{"formula": "KTbGeS4", "sg": "P21", "xc": "r²SCAN", "unit-cell volume [Å³]": 359.2, "number of atoms in the cell": 14, "volume per atom [Å³]": 25.66}